DFT results

PtRu3 (P-6m2)
functional: PET-OMAD-S (machine-learned potential)
cell volume V: 54.89 Å³
number of atoms in the cell: 4

B5AsN4 (P21)
functional: r2SCAN+rVV10
unit cell volume (Z = 2): 194.4 Å³

FeLa2KO4 (P-6m2)
functional: r2SCAN+U
volume of the unit cell: 148.7 Å³
number of formula units Z: 1

Pb2S2O7 (Pm)
functional: r²SCAN
unit-cell volume (11 atoms): 161.7 Å³

η-Cr3Nb3C
functional: r²SCAN
cell volume (112 atoms): 1520 Å³

CsHSe (P21/m)
functional: BEEF-vdW
volume of the conventional unit cell: 222.0 Å³
number of atoms in the cell: 6
volume per atom: 37.01 Å³

W2Ti3Si3O (P63/mcm)
functional: r²SCAN
unit cell volume: 241.0 Å³
number of atoms in the cell: 18

CsGeIBr2 (P212121)
functional: r2SCAN+rVV10
unit cell volume: 722.0 Å³
number of atoms in the cell: 20
volume per atom: 36.10 Å³